Calculated properties

With r²SCAN, we obtain for MnIr2 in P4/mmm a cell volume of 82.86 Å³ and a number of formula units Z of 2.
Calculations on PdCuIn2 in P-3m1, No. 164 with GGA-PBEsol yield a cell volume of 76.54 Å³, a number of atoms in the cell of 4 and a volume per atom of 19.13 Å³.
With r²SCAN, we obtain for β-Mo2N a cell volume (12 atoms) of 143.5 Å³ and a volume per atom of 11.96 Å³.
Calculations on SrSn2Te3 in C2/m, No. 12 with GGA-PBEsol yield a cell volume of 396.7 Å³ and a number of formula units Z of 2.
With r2SCAN+U, we obtain for NiSn(BO3)2 in R-3, No. 148 a cell volume (hexagonal axes) of 284.1 Å³, a number of atoms in the cell of 30 and a volume per atom of 9.470 Å³.
Calculations on FeCN2 in P6_3/mmc, No. 194 with mBEEF (remark: not the ground state) yield a cell volume of 84.82 Å³ and a number of formula units Z of 2.
With GGA-PBEsol, we obtain for LaYO3 in R-3, No. 148 a cell volume (hexagonal axes) of 469.7 Å³ and a number of formula units Z of 6.
Calculations on SrCeO3 in P3m1, No. 156 with GGA-PBE yield a cell volume (5 atoms) of 78.37 Å³ and a volume per atom of 15.67 Å³.
With GGA-PBEsol, we obtain for Au2ZnGeS4 in Pmn2_1, No. 31 a cell volume (16 atoms) of 332.1 Å³.
Calculations on Ba3La in I4/mmm, No. 139 with MACE-MPA-0 (machine-learned potential) yield a cell volume of 426.4 Å³ and a number of atoms in the cell of 8.
With r²SCAN, we obtain for CrGe4 in P-3m1, No. 164 a cell volume (Z = 16) of 1683 Å³.
With GGA-PBEsol, we obtain for La3IrAu in Cmcm a cell volume (Z = 4) of 579.5 Å³.
With GGA-PBEsol, we obtain for Sr2AgAs in Fm-3m a cell volume (Z = 4) of 431.1 Å³ and a volume per atom of 26.94 Å³.
With LDA, we obtain for Zr2HfGeO8 in I-4, No. 82 a cell volume (24 atoms) of 251.5 Å³.
Calculations on Pt3Rh6Se16 in P2/m, No. 10 with r2SCAN+rVV10 yield a cell volume of 522.0 Å³ and a number of formula units Z of 1.
With GGA-PBE, we obtain for W6PtAl in Pm-3 a cell volume of 126.6 Å³ and a number of formula units Z of 1.
With N12, we obtain for MoPd2 in Cmcm a cell volume of 176.8 Å³ and a number of formula units Z of 4.
With r²SCAN, we obtain for Cd2HgZnS4 in Pm, No. 6 a cell volume of 192.2 Å³ and a number of formula units Z of 1.
With r²SCAN, we obtain for Cu6NAsBi2 in Fm-3m, No. 225 a cell volume (Z = 4) of 659.9 Å³.
Calculations on alpha-GaPO4 in P3121 with GGA-PBEsol yield a cell volume (18 atoms) of 233.2 Å³ and a volume per atom of 12.96 Å³.
With LDA, we obtain for In4GaSb5 in Imm2, No. 44 a cell volume of 649.7 Å³ and a number of formula units Z of 2.
With GGA-PBEsol, we obtain for antiperovskite Ca3SnO in Pm-3m, No. 221 a cell volume (5 atoms) of 108.8 Å³.
Calculations on YCoGe5 in P4/mmm, No. 123 with PET-OMat-S (machine-learned potential) yield a cell volume of 126.3 Å³ and a number of formula units Z of 1.
Calculations on NaCl-type RbI with HSE yield a cell volume (8 atoms) of 413.3 Å³.
Calculations on Cu11As3 in Amm2 with r²SCAN yield a cell volume (Z = 2) of 352.2 Å³ and a volume per atom of 12.58 Å³.
Calculations on Ni3In in P6_3/mmc, No. 194 with GGA-PBEsol yield a cell volume of 100.0 Å³ and a number of atoms in the cell of 8.
Calculations on SrCaLaBiO6 in Pc, No. 7 with r2SCANh yield a cell volume (20 atoms) of 295.6 Å³.
With r2SCAN+rVV10, we obtain for MgZn4Se5 in I-4 a cell volume (20 atoms) of 462.6 Å³ and a volume per atom of 23.13 Å³.
Calculations on BaTaF7 in Pa-3, No. 205 with r2SCAN+rVV10 yield a cell volume (Z = 8) of 949.7 Å³.
With LDA, we obtain for In2B3As2Sb3 in R3m, No. 160 a cell volume (hexagonal axes, Z = 3) of 625.1 Å³.
Calculations on RbNaV2O6 in C2/c, No. 15 with r2SCAN+rVV10 yield a cell volume of 607.2 Å³ and a number of atoms in the cell of 40.
With GGA-PBE, we obtain for Ga2AlP2Sb in P3m1 a cell volume of 142.2 Å³ and a number of formula units Z of 1.